Boltzmann equation in PET-MAD, on a structure that the potential relaxed and DFT didn't run on PtB2S4 in I4/m, no. 87, temperature: 300 finished: mean phonon thermal conductivity κ_ph at room temperature from the Peierls-Boltzmann equation with a learned interatomic potential = 45.33 W m-1 K-1, largest eigenvalue of the κ_l tensor at room temperature (MLIP + BTE) = 53.68 W m-1 K-1, min. principal κ_L (300 K, BTE, MLIP) = 41.15 W m-1 K-1, max/min LTC anisotropy at room temperature (MLIP-BTE) = 1.30, average lattice thermal conductivity without isotope scattering at room temperature from the Boltzmann transport equation with a machine-learned interatomic potential = 46.79 W m-1 K-1, average phonon linewidth-to-frequency ratio at room temperature from the Boltzmann transport equation with a machine-learned interatomic potential = 0.4 %